Simulation summary

ZrW3N4 in Pm-3m, no. 221 by PW91 (remark: doubtful) -> near-Fermi-level density of states (DOS, window half-width ≈ 0.2 eV) 0.587 states/eV per atom
YMgGe in P63/mmc, no. 194 by GGA-PBE -> near-Fermi-level density of states (DOS, window half-width ≈ 0.2 eV) 0.482 states/eV per atom
In4GaScN6 in Cm, no. 8 by mBJ+SOC -> theoretical band gap 1.93 eV
cubic strontium difluoride in Fm-3m, no. 225, -1.6% biaxial strain parallel to (001) by PET-OMat-S (machine-learned potential) -> lowest zone-centre optic mode frequency (negative when imaginary) 211.3 cm⁻¹, κl,avg (300 K) 8.014 W/(m K), κph(300 K) perpendicular to the c axis 7.697 W/(m K), c-axis κ_lat at room temperature 8.648 W/(m K), mean phonon thermal conductivity κph at room temperature, excluding phonon-isotope scattering 8.025 W/(m K); vs measured: SrF2 (Fm-3m): thermal conductivity 8 W/(m K) (undoped); unstrained SrF2 (cubic, Fm-3m): thermal conductivity 8.3 W/(m K) (single crystal, 300 K)
Lu2Cr4Al3C3 in C2/m by r²SCAN -> magnetic moment per atom 0.00 μB/atom
Y2MgSe4 in P2/m, no. 10 by r²SCAN+rVV10 -> Fröhlich polaron coupling constant αe of conduction-band electrons 1.44, Fröhlich polaron binding energy for electrons 45.6 meV, hole Fröhlich coupling constant α 1.77, hole Fröhlich polaron binding energy E_pol 56.4 meV, average LO phonon energy 31 meV, static dielectric constant used in the polaron calculation 17.0
CsPd2Se3 in R-3m, no. 166 by r²SCAN+rVV10 -> volume per atom 27.5 Å3/atom
TaWC in P3m1, no. 156, lattice parameters set to TaNbC values by GGA-PBE -> near-Fermi-level density of states (DOS, window half-width ≈ 0.2 eV) 0.356 states/eV per atom, Fermi-surface average of vF 6.513 10⁵ m/s